Computed values

With r2SCAN + spin-orbit coupling, we obtain for beryllium diphosphide (P2_1/c) an electrical conductivity per relaxation time σ/τ of the undoped material at 600 K of 7.1e-05 ×10¹⁸ per Ω m s and an electrical conductivity per relaxation time σ/τ of the undoped material at 900 K of 0.0065 ×10¹⁸ per Ω m s.

Calculations on the N self-interstitial (N_{i}) in chalcopyrite zinc tin nitride with r2SCAN with HSE06 band edges (remark: further charges may be stable) yield an unpaired-spin count for q = +2 of 1 and an unpaired-spin count for q = +1 of 2.

With DFT (r2SCAN), we obtain for TiIrCuGa intermetallic (F-43m) a N(E_F) including spin-orbit coupling of 0.82 per eV per atom.

Calculations on CaLaGaO4 (Pnma) (at 300 K) with DFT (r2SCAN) yield a phononic part of the thermal conductivity of 6.6 W m-1 K-1, a κ_lat without phonon-isotope scattering of 6.7 W m-1 K-1, a polycrystalline lattice thermal conductivity (100 nm grain size) of 4.0 W m-1 K-1, a phonon thermal diffusivity of 3.1 mm²/s, a C_V of 2.17 MJ/(m³ K) and an anharmonic phonon linewidth as a percentage of phonon frequency (weighted by heat capacity) of 1.6.

With DFT (r2SCAN), we obtain for the copper magnesium titanium selenide Cu2MgTiSe4 (I-42m) a maximum Pockels coefficient r_max of 5.57 pm/V, a (n³r)_max of 166 pm/V and a largest electro-optic n³r normalised to the permittivity along the field of 13.5 pm/V.

With DFT (r2SCAN), we obtain for Ti2Mn3Al (P63/mmc) (no spin) a theoretical density of 6.11 g/cm3, a cohesive energy of the solid of 3.89 eV/atom and a Fermi-level density of states of 0.566 per eV per atom.

Calculations on the lanthanum titanium tantalum oxide LaTiTaO6 (Pna2_1) with DFT (r2SCAN) yield a net magnetic moment μ of 0.00 μB per atom.

With DFT (r2SCAN), we obtain for the hafnium zirconium nickel antimonide Hf2ZrNi4Sb4 (I-42m) a F_vib including zero-point energy at 50 K of 31 meV per atom, a F_vib including zero-point energy at 100 K of 27 meV per atom, a F_vib including zero-point energy at 200 K of 9 meV per atom, a F_vib including zero-point energy at 298 K of -20 meV per atom, a F_vib including zero-point energy at 600 K of -151 meV per atom and a F_vib including zero-point energy at 1000 K of -386 meV per atom.

Calculations on PdPt3Zn4 (I4/mmm) with DFT (r2SCAN) yield a ratio of absorption cross-section to particle volume for a small sphere suspended in water at wavelengths of 400 to 700 nm of 21 μm²/μm³ and a ratio of absorption cross-section to particle volume for a small sphere suspended in water at wavelengths of 700 to 1350 nm of 5.6 μm²/μm³.

With DFT (r2SCAN), we obtain for L12 AgPt3 a closest Pt–Ag contact distance of 2.81 Å and a nearest-neighbour spacing d(Pt–Pt) of 2.81 Å.

Calculations on the niobium gallium boride Nb5Ga3B (P6_3/mcm) with DFT (r2SCAN) yield a modulus of rigidity of 127 GPa and a Young's modulus E of 311 GPa.

Calculations on P42/mnm MoO2(101) on C2/c Ta2O5(100) with r2SCAN+rVV10 yield a smallest cross-interface atomic separation of 2.07 Å and an interface dipole potential of -1.87 eV.

Calculations on Pd8SnAs2 (C2/m) with DFT (r2SCAN) yield a per-atom electron population of the occupied As(4s) states of 1.6, an occupied As 4s band center relative to the Fermi level of -12.43 eV, a per-atom electron population of the occupied As(4p) states of 3.4 and an occupied As 4p band center relative to the Fermi level of -5.09 eV.

Calculations on Zr6Co2Ag intermetallic (Immm) with DFT (r2SCAN) yield a mean net atomic charge of Zr from Bader analysis of 0.95 e, a mean net atomic charge of Co from Bader analysis of -1.98 e and a mean net atomic charge of Ag from Bader analysis of -1.73 e.

With DFT (PBEsol), we obtain for magnesium orthosilicate (P-3m1) (-2.4% biaxial strain in the (0001) plane, other dimensions held) a m_h* (harmonic average over directions) of 3.309 m0 and a direction-averaged in-plane stress σ_ip (positive for tension) of -7.079 GPa.

Calculations on a neutral Ti vacancy (V_{Ti}) (site 1 of 3) in titanium chromium aluminum carbide Ti3CrAl2C2 (P3m1) (32-atom cell) with mBEEF yield a density of states within about 0.4 eV of the Fermi energy of 0.431 states/eV per atom, a spin polarization near E_F of 11.36 % and a largest local magnetic moment (spin contribution) of 1.956 Bohr magnetons.

With DFT (PBEsol), we obtain for KIn3As2Te2 (P-4m2) a min. optical phonon freq. at Γ (imag. as negative) of 11.99 1/cm.

Calculations on the yttrium cobalt phosphide Y2CoP (P2_1/m) with DFT (r2SCAN) yield a maximum local spin magnetic moment μ_spin within a sphere of 1.41 Bohr magnetons.

Calculations on Si incorporated on the Ga sublattice (Si_{Ga}) (site 2 of 2) in scandium indium gallium nitride Sc3In3Ga2N8 (P2/m) (1 in 4) with DFT (LDA) (remark: doubtful: it includes the strain energy of another functional's geometry) yield an energy of substitution of -0.12 eV.

With r2SCAN+rVV10, we obtain for LaH2(111) on a ScB2(10-11) substrate a separation work of 1.71 J m-2, a smallest cross-interface atomic separation of 2.04 Å and an interfacial contact potential of -1.26 eV.

With r2SCAN+rVV10 with HSE06 band edges, we obtain for N incorporated on the S sublattice (N_{S}) in rubidium disulfide (P-62m) (site 2e at 0 0 0.32) a trap level E_t − E_v (+1/0) of 1.16 eV and a trap depth E_c − E_t (+1/0) of 1.52 eV.

Calculations on cesium hexachloroniobate(V) (R-3) (at 8 GPa) with M06-2X yield a theoretical minimum direct energy gap of 6.062 eV.

With DFT (r2SCAN), we obtain for the yttrium iron aluminum carbide Y2FeAlC (P4/mmm) (remark: metallic, and in good metals electrons carry most of the heat) a Pugh ratio (K/G) of 1.56, a longitudinal sound velocity of 5.98 km s⁻¹, a shear-wave speed c_s of 3.51 km s⁻¹, a Debye-averaged speed of sound of 3.89 km s⁻¹, a Θ_D of 436 K and a minimum lattice thermal conductivity κ_min of 1.0 W m-1 K-1.

Calculations on Li2CsI2Cl (Cmcm) with r2SCAN+rVV10 yield a mean net atomic charge of Cs from Bader analysis of 0.84 e, a mean net atomic charge of Li from Bader analysis of 0.89 e, a mean net atomic charge of I from Bader analysis of -0.85 e and a mean net atomic charge of Cl from Bader analysis of -0.93 e.